Simulation summary

Q: What does r2SCAN meta-GGA give for orthorhombic InCo6Fe5 (Immm)?
A: The near-Fermi-level density of states (DOS, window half-width ≈ 0.4 eV) is 0.264 states/eV per atom, the spin polarization P close to the Fermi level is 9.39 % and the largest atomic spin magnetic moment is 3.112 μ_B.

Task: estimate the r2SCAN meta-GGA result for tetragonal Pt3Cr (I4/mmm) (up-down-up-down spin configuration).
Answer: near-Fermi-level density of states (DOS, window half-width ≈ 0.4 eV) 0.982 states/eV per atom, largest atomic spin magnetic moment 2.937 μ_B and E − E(FM start) -175.9 meV per Cr atom
In experiments on Pt3Cr (Pm-3m), the ordered moment is 2.22 μB (for Cr, 300 K, ordered alloy).

Task: estimate the mBEEF result for hexagonal Ir3Co3Sc2B4 (P6/mmm) (SL with (m, n) = (2, 2)).
Answer: near-Fermi-level density of states (DOS, window half-width ≈ 0.4 eV) 0.401 states/eV per atom

Q: What does r2SCAN meta-GGA give for trigonal AgCo8Nb3 (P3m1) (P = 12 GPa)?
A: The near-Fermi-level density of states (DOS, window half-width ≈ 0.4 eV) is 1.100 states/eV per atom, the spin polarization P close to the Fermi level is -22.33 % and the largest atomic spin magnetic moment is 1.406 μ_B.

Q: What does TM give for MgAg2TeSe4 (Imma)?
A: The near-Fermi-level density of states (DOS, window half-width ≈ 0.4 eV) is 0.310 states/eV per atom.

Task: estimate the AM05 result for CMn2 (C2/m) (spins up-up-down-down).
Answer: near-Fermi-level density of states (DOS, window half-width ≈ 0.4 eV) 0.953 states/eV per atom and largest atomic spin magnetic moment 1.401 μ_B

Task: estimate the DFT (PBEsol) result for Si substituting for Rh in Rh (Fm-3m) (1 in 27).
Answer: near-Fermi-level density of states (DOS, window half-width ≈ 0.4 eV) 1.298 states/eV per atom

Task: estimate the HSEsol result for orthorhombic NiLaGe2 (Cmcm).
Answer: near-Fermi-level density of states (DOS, window half-width ≈ 0.4 eV) 0.323 states/eV per atom

Q: What does r2SCAN+SOC give for Y substituting for Hf in HfCuGe2 (P4/nmm) (1 in 8)?
A: The near-Fermi-level density of states (DOS, window half-width ≈ 0.4 eV) is 0.365 states/eV per atom.

Task: estimate the r2SCAN meta-GGA result for neutral V(Zn) in tetragonal Ga5ZnSc (P4/mmm) (simulation box of 28 atoms).
Answer: near-Fermi-level density of states (DOS, window half-width ≈ 0.4 eV) 0.331 states/eV per atom

Task: estimate the DFT (PBEsol) result for Al substituting for Si (site 1 of 3) in PtNi2Si3 (R3m) (1 in 12).
Answer: near-Fermi-level density of states (DOS, window half-width ≈ 0.4 eV) 0.401 states/eV per atom

Task: estimate the BEEF-vdW result for Bi(Sb) in tetragonal Y2SbTe (P4/mmm) (1 out of 8) (remark: doubtful).
Answer: near-Fermi-level density of states (DOS, window half-width ≈ 0.4 eV) 0.397 states/eV per atom

Task: estimate the vdW-DF2 result for 3R-NbSe2 (R3m).
Answer: near-Fermi-level density of states (DOS, window half-width ≈ 0.4 eV) 0.795 states/eV per atom

Q: What does HSE12 give for B2 RuSi?
A: The near-Fermi-level density of states (DOS, window half-width ≈ 0.4 eV) is 0.098 states/eV per atom.

Task: estimate the DFT (PBEsol) result for AmOCl (P4/nmm) (remark: doubtful).
Answer: near-Fermi-level density of states (DOS, window half-width ≈ 0.4 eV) 1.446 states/eV per atom and spin polarization P close to the Fermi level 100 %

Task: estimate the MS2 result for Ag5Sn (P2/m).
Answer: near-Fermi-level density of states (DOS, window half-width ≈ 0.4 eV) 0.294 states/eV per atom

Q: What does rev-vdW-DF2 give for hexagonal SnPt?
A: The near-Fermi-level density of states (DOS, window half-width ≈ 0.4 eV) is 0.365 states/eV per atom.

Q: What does PBEsol+SOC give for orthorhombic IrVO4 (Cmmm)?
A: The near-Fermi-level density of states (DOS, window half-width ≈ 0.4 eV) is 0.546 states/eV per atom, the largest atomic spin magnetic moment is 0.767 μ_B and the maximum absolute local orbital moment is 0.041 μ_B.

Q: What does r2SCAN meta-GGA give for cubic SnPtCa (P2_13)?
A: The near-Fermi-level density of states (DOS, window half-width ≈ 0.4 eV) is 0.487 states/eV per atom.

Task: estimate the r2SCAN meta-GGA result for trigonal SnCuPdCo (P3m1).
Answer: near-Fermi-level density of states (DOS, window half-width ≈ 0.4 eV) 0.951 states/eV per atom

Q: What does AM05 give for tetragonal PbSn3Ni8Yb4 (P4/mmm) (remark: doubtful)?
A: The near-Fermi-level density of states (DOS, window half-width ≈ 0.4 eV) is 0.634 states/eV per atom.

Task: estimate the DFT (PBEsol) result for monoclinic PtPdMn2Te8 (C2/m).
Answer: near-Fermi-level density of states (DOS, window half-width ≈ 0.4 eV) 0.566 states/eV per atom, spin polarization P close to the Fermi level -27.25 %, largest atomic spin magnetic moment 2.551 μ_B and mixing energy relative to MnPdTe4 and MnPtTe4 in the P2/m structure 0.772 meV atom⁻¹

Q: What does r2SCAN+SOC give for monoclinic TiZr2HfTe8 (P2/m)?
A: The near-Fermi-level density of states (DOS, window half-width ≈ 0.4 eV) is 0.320 states/eV per atom.

Q: What does mBEEF give for neutral V(Ag) (site 4 of 4) in tetragonal AlAg (I4mm) (simulation box of 24 atoms)?
A: The near-Fermi-level density of states (DOS, window half-width ≈ 0.4 eV) is 0.359 states/eV per atom.